Compound & Symmetry & Theory & Remark & Result \\
\hline
PtTiTe$_3$S & P3m1 & HSE06+D3(BJ) & - & net magnetic moment 0.22 μB per formula unit \\
CaRuO3 & Pnma & PBEsol & - & total magnetic moment 1.17 μB per formula unit \\
Ca$_3$AgRuO$_6$ & C2 & r2SCAN & - & net magnetic moment 0.00 μB per formula unit \\
Mg$_4$CoCu$_3$ & P4/mmm & HSEsol & another spin order may be lower & total spin moment per formula unit 1.54 μB \\
CdZnTe$_2$ & I$\bar{4}$2d & HSE06+D3 & - & total spin moment per formula unit 0.00 μB \\
CsNdO$_2$ & I4$_1$/amd & r2SCAN & another spin order may be lower & magnetic moment 3.0 μB per formula unit \\
La$_{24}$LuGa$_7$O$_{48}$ & Cm & r2SCANh & - & magnetic moment per formula unit 0.00 μB \\
Fe$_3$Cu & Pm$\bar{3}$m & LDA & - & net magnetic moment 5.28 μB per formula unit \\
silver aluminum oxide & Pna2$_1$ & r2SCAN & - & magnetic moment per formula unit 0.00 μB \\
MoFe$_2$Al & I4/mmm & r2SCAN & - & magnetic moment 0.00 μB per formula unit \\
Pb$_7$ScTi$_8$O$_{24}$ & P4mm & r2SCAN & - & total magnetic moment 0.00 μB per formula unit \\
Hf$_2$FeSi & Cmcm & HSE06 & doubtful: it relaxed to a cell whose proportions differ from the given one's by over 8% & net moment 1.23 μB/formula unit \\
Ni$_2$CoGa & Fm$\bar{3}$m & r2SCAN & - & magnetic moment 0.00 μB/formula unit \\
PdCr$_3$O$_8$ & C2/m & r2SCAN & - & total spin moment per formula unit 2.00 μB \\
CdPaF$_6$ & Fm$\bar{3}$m & r2SCAN & - & magnetic moment 1.00 μB/formula unit \\
tetragonal molybdenum monoboride & - & r2SCAN & - & net magnetic moment 0.00 μB per formula unit \\
A15 Mo$_3$Al & Pm$\bar{3}$n & PBEsol & - & total spin moment 0.00 μB per formula unit \\
GeTeS & P$\bar{4}$ & r2SCAN+rVV10 & - & magnetic moment 0.00 μB/formula unit \\
Mg$_2$IrO$_4$ & P2/m & r2SCAN & the magnetic order is undecided & net magnetic moment 0.19 μB per formula unit \\
manganese diboride & P6/mmm & PBEsol & not the ground state & total spin moment per formula unit 1.72 μB \\
sodium cyanate & R3m & r2SCAN & - & net magnetic moment 0.00 μB/formula unit \\
PtCo$_3$Si$_4$ & Amm2 & r2SCAN & another spin order may be lower & total spin moment 1.96 μB per formula unit \\
Co$_4$Pd & Cmcm & PBE & another spin order may be lower & total magnetic moment per formula unit 7.30 Bohr magnetons \\
Y$_2$Cr$_2$O$_3$S$_3$ & P$\bar{4}$m2 & PBEsol & another spin order may be lower & magnetic moment 5.88 μB per formula unit \\
Cu3Au-type ScPt$_3$ & - & BEEF-vdW & - & total magnetic moment per formula unit 0.00 Bohr magnetons \\
HgIn$_2$GeN$_4$ & I$\bar{4}$2m & r2SCAN & - & net moment per formula unit 0.00 μB \\
chromium difluoride & P2$_1$/c & r2SCAN+rVV10 & - & net moment 4.00 μB/formula unit \\
Ca$_2$(O$_2$)F$_2$ & P$\bar{3}$m1 & r2SCAN & - & total spin moment 0.00 μB/formula unit \\
Cs$_{16}$PbHg$_7$I$_8$Br$_{24}$ & Cm & HSEsol & - & total spin moment 0.00 μB per formula unit \\
BiRuO$_3$ & Pm$\bar{3}$m & PBEsol & another spin order may be lower & magnetic moment per formula unit 0.91 μB \\
IrGa$_2$ & Fm$\bar{3}$m & r2SCAN+rVV10 & - & net moment 0.00 μB/formula unit \\
perovskite ScRhO$_3$ & - & r2SCAN & - & magnetic moment 0.00 μB/formula unit \\